CoNi<sub>3</sub>Si<sub>4</sub> (cobalt nickel silicide) (P2<sub>1</sub>/m); r²SCAN; theoretical energy gap 0.0 eV
intermetallic Cu<sub>4</sub>AgZn<sub>8</sub> (I4/mmm); r²SCAN; mean Bader effective charge Q<sub>B</sub> of Cu -0.24 e; mean Bader effective charge Q<sub>B</sub> of Ag 0.01 e; mean Bader effective charge Q<sub>B</sub> of Zn 0.12 e
Na<sub>2</sub>UW<sub>2</sub>O<sub>10</sub> (sodium uranium tungsten oxide) (P-1), hole-type charge carriers; r²SCAN with spin–orbit coupling; thermopower at 600 K for a doping level of 1e+18 cm⁻³ 716 uV/K; thermopower at 600 K for a doping level of 1e+19 cm⁻³ 517 uV/K; thermopower at 600 K for a doping level of 1e+20 cm⁻³ 319 uV/K; thermopower at 600 K for a doping level of 1e+21 cm⁻³ 122 uV/K
intermetallic Zr<sub>2</sub>Pt<sub>9</sub>Cu (P4/mmm); r²SCAN; G 86.9 GPa; modulus of elasticity 232 GPa; Poisson's ratio ν 0.34; crystal density 17.7 g/cm³; bulk modulus −V(∂P/∂V) 238 GPa; A^U 0.38
Ra<sub>2</sub>AmS<sub>6</sub> (radium americium sulfide) (P4<sub>2</sub>/nmc); r²SCAN+rVV10; net magnetization 0.6 μ_B/atom
intermetallic Ti<sub>2</sub>Au<sub>6</sub>In (C2/m); r²SCAN; D(E<sub>F</sub>) with spin-orbit interaction 0.36 per eV per atom
ScCrBr6 (P-31c); r²SCAN+U+rVV10; Néel point 7.8 K; magnetic transition temperature from mean-field theory (MFT) 11 K; paramagnetic Curie temperature θ<sub>p</sub> 7.1 K; magnon bandwidth 2.6 meV; max. magnon speed 0.50 km s⁻¹; lowest spin-wave speed c<sub>min</sub> 0.27 km s⁻¹
trirutile Cr<sub>2</sub>TeO<sub>6</sub>, at 600 K; r²SCAN+U; lattice thermal conductivity 18 W m-1 K-1; isotopically pure lattice thermal conductivity 18 W m-1 K-1; lattice thermal conductivity including grain-boundary scattering (100 nm grains) 11 W m-1 K-1; phonon thermal diffusivity D<sub>ph</sub> 5.1 mm²/s; heat capacity at constant volume (C<sub>v</sub>) 3.58 MJ/(m³ K); mode-heat-capacity-weighted average anharmonic linewidth as a percentage of frequency 1.3
MgZr<sub>3</sub>N (magnesium zirconium nitride) (Pm-3m); GGA-PBEsol; atomic volume 18 Å³ per atom
intermetallic HfV<sub>2</sub>Ni<sub>9</sub> (P4/mmm); r²SCAN; atomic volume 12 Å³ per atom
UHCl<sub>6</sub> (P-1); r²SCAN+rVV10; energy above the convex hull 14 meV atom⁻¹; cohesive energy 3.65 eV/atom; crystal density 3.62 g/cm³; heat of formation with spin-orbit effects included -1.636 eV/atom
intermetallic NbW<sub>4</sub>Mo (C2/m); r²SCAN; Fermi-level density of states 0.37 per eV per atom